Simulation summary

Compound & Symmetry & Functional & Result \\
\hline
RbNbB2O6 & Pmn2_1 & r2SCAN+rVV10 & total spin moment 0.00 μB/formula unit \\
Cd3Zn7Cl16 & Pm & r2SCAN+rVV10 & magnetic moment 0.00 μB per formula unit \\
Cr9FeB6 & I4/m & r2SCAN meta-GGA & net moment 0.00 μB/formula unit \\
CuMnTiS4 & Imma & r2SCAN meta-GGA & total magnetic moment per formula unit 4.00 μB \\